First-principles data

PdTcO$_{5}$ (space group P1) by r²SCAN+rVV10 shifted to the HSE06 gap → n$_{∞}$ 2.43, optical dielectric constant 5.90, optical constant n at 589 nm 3.00, birefringence Δn at long wavelengths 0.921, refractive-index anisotropy at 589 nm 1.995, direct absorption edge (α = 1 μm⁻¹) 2.29 eV
BaO (space group P63/m) by r²SCAN+rVV10 shifted to the HSE06 gap → n$_{∞}$ 1.72, optical dielectric constant 2.95, optical constant n at 589 nm 1.76, birefringence Δn at long wavelengths 0.004, refractive-index anisotropy at 589 nm 0.002, direct absorption edge (α = 1 μm⁻¹) 3.55 eV; vs lab value: BaO (Fm-3m): refractive index 1.98 (at 589 nm, made by fusion), electronic permittivity 3.9 (from n squared)
Cs2SrCrCl6 (space group I4/mmm) by r²SCAN+U+rVV10 shifted to the HSE06 gap → n$_{∞}$ 1.66, optical dielectric constant 2.77, optical constant n at 589 nm 1.68, birefringence Δn at long wavelengths 0.020, refractive-index anisotropy at 589 nm 0.023, Abbe's number 46
Cs$_{2}$V$_{2}$O$_{6}$·H$_{2}$O (space group Pbcm) by r²SCAN shifted to the HSE06 gap → n$_{∞}$ 1.74, optical dielectric constant 3.03, optical constant n at 589 nm 1.78, birefringence Δn at long wavelengths 0.061, refractive-index anisotropy at 589 nm 0.062, Abbe's number 29
BeInPO4 (space group Pna21) by r²SCAN shifted to the HSE06 gap → n$_{∞}$ 1.99, optical dielectric constant 3.95, optical constant n at 589 nm 2.09, birefringence Δn at long wavelengths 0.223, refractive-index anisotropy at 589 nm 0.319, Abbe's number 13
Cs$_{2}$RbMgF$_{5}$ (space group Immm) by r²SCAN shifted to the HSE06 gap → n$_{∞}$ 1.50, optical dielectric constant 2.25, optical constant n at 589 nm 1.51, birefringence Δn at long wavelengths 0.011, refractive-index anisotropy at 589 nm 0.012, Abbe's number 85
C$_{2}$H$_{10}$BGa (space group P2$_{1}$2$_{1}$2$_{1}$) by r²SCAN+rVV10 shifted to the HSE06 gap → n$_{∞}$ 1.64, optical dielectric constant 2.71, optical constant n at 589 nm 1.67, birefringence Δn at long wavelengths 0.028, refractive-index anisotropy at 589 nm 0.029, Abbe's number 44
Ga$_{3}$O$_{3}$(PO$_{4}$) (space group R3m) by r²SCAN shifted to the HSE06 gap → n$_{∞}$ 1.73, optical dielectric constant 3.01, optical constant n at 589 nm 1.75, birefringence Δn at long wavelengths 0.008, refractive-index anisotropy at 589 nm 0.009, Abbe's number 61